Calculated properties

| Formula | Symmetry | System | Functional | Result |
|---|---|---|---|---|
| ZrCoRuGa | F-43m, no. 216 | - | r2SCAN meta-GGA | G 94.5 GPa; modulus of elasticity in tension 238 GPa; ν 0.26; density 9.15 g cm⁻³; bulk modulus (K) 166 GPa; universal anisotropic index 0.01 |
| Ag<sub>3</sub>PO<sub>4</sub> | Pmn2<sub>1</sub>, no. 31 | - | r2SCAN meta-GGA | dE_g/dP 14.1 meV/GPa; calculated band gap volume deformation potential -1.02 eV; calculated volume deformation potential of the minimum direct band gap -1.50 eV; bulk modulus (K) 72.4 GPa |
| Ni3S4 | Fd-3m | - | r2SCAN+rVV10 | Ni spin magnetic moment m<sub>s</sub> 0.37 μ_B |
| LiAgO<sub>2</sub> | P4<sub>2</sub>/mmc, no. 131 | - | r2SCAN meta-GGA | m<sub>e</sub>* 0.69 m₀ |
| Ce<sub>2</sub>Sm<sub>2</sub>C<sub>2</sub>Br<sub>2</sub>Cl<sub>3</sub> | C2/m, no. 12 | - | r2SCAN+rVV10 | C–C nearest-neighbor distance 1.40 Å; minimum samarium–carbon bond distance d<sub>min</sub> 2.22 Å; minimum cerium–carbon bond distance d<sub>min</sub> 2.64 Å; minimum samarium–chlorine bond distance d<sub>min</sub> 2.77 Å; minimum cerium–chlorine bond distance d<sub>min</sub> 2.97 Å; minimum samarium–bromine bond distance d<sub>min</sub> 2.97 Å |
| Cs2RuCl6 | Fm-3m | - | r2SCAN+rVV10 | formation energy from the elements -1.62 eV atom⁻¹ |
| delafossite CuScO<sub>2</sub> | R-3m, no. 166 | antisite scandium on the copper sublattice, in the growth regime where the defect forms most readily | r2SCAN with HSE06 band edges | E<sub>f</sub>(q = -4, E<sub>F</sub> = E<sub>VBM</sub>) 19.48 eV |
| Ca<sub>6</sub>Zn<sub>5</sub>Sn | Immm, no. 71 | - | r2SCAN meta-GGA | formation energy from the elements -0.33 eV atom⁻¹ |